LaIr6Ge3Si in P-6m2, no. 187
functional: r2SCAN
bulk elastic modulus: 233 GPa

SrMg3Sn2 in C2/m, no. 12
functional: r2SCAN
electronic DOS at the Fermi energy: 0.33 per eV per atom

ZrGe2O6 in C2/c, no. 15, germanium on the zirconium site (GeZr)
functional: r2SCAN with HSE06 band edges
ZPL for capture of a valence-band hole (initial charge state -2): 4.75 eV
reorganisation energy λ for hole capture by a centre of charge -2: 1.26 eV
mean energy of the phonons coupled to hole capture by a centre of charge -2: 60 meV
lower bound on the Huang–Rhys factor S for hole capture in charge state -2: 21.0
classical barrier for nonradiative hole capture in charge state -2: 2.41 eV
PL band maximum ħω_max for radiative capture of a VBM hole in charge state -2: 3.49 eV

Y3Ga5HfO14 in P321, no. 150
functional: r2SCAN
shortest Ga–O bond length: 1.80 Å
shortest Hf–O bond length: 2.08 Å
shortest Y–O bond length: 2.25 Å

Rb2U3Se8 in C2/m, no. 12
functional: r2SCAN+rVV10
Vzz at the Rb nucleus: -2.95 ×10²¹ V/m²
electric field gradient asymmetry η at the rubidium nucleus: 0.11
magnitude of e²qQ/h at the Rb site: 9.51 MHz
highest pure quadrupole resonance frequency of rubidium: 4.76 MHz

NbVSn in I4mm, no. 107
functional: r2SCAN
E_f: -0.10 eV per atom

wolframite-type MgWO4 in P2/c, no. 13
functional: r2SCAN
Wulff-averaged surface energy: 0.869 J/m²
fraction of the Wulff shape covered by the predominant {hkl} family: 23 %
flatness of the crystal's equilibrium form: 1.48
elongation of the crystal's equilibrium form: 1.07
sphericity of the equilibrium crystal shape: 0.91
formation energy E_f of 5 nm NPs: -2.576 eV per atom

Cs2LiFeBr6 in Fm-3m
functional: HSE06
calculated minimum direct band gap: 2.31 eV

Nb8C2N in C2/m, no. 12
functional: r2SCAN
average Bader volume of Nb: 16.4 Å³
average Bader volume of C: 11.6 Å³
average Bader volume of N: 9.8 Å³

NiCd in Pnma, no. 62
functional: PBEsol
lowest ω_opt(Γ) (< 0 if imaginary): 63.16 cm⁻¹

Ba2Au5Al5 in Amm2, no. 38
functional: r2SCAN
elastic stiffness C44: 40.7 GPa
elastic stiffness C55: 45.3 GPa
elastic stiffness C66: 39.1 GPa

Mn2WO7 in P21/c, no. 14
functional: r2SCAN+U+rVV10
density: 6.77 g cm⁻³
energy relative to competing phases: 49 meV/atom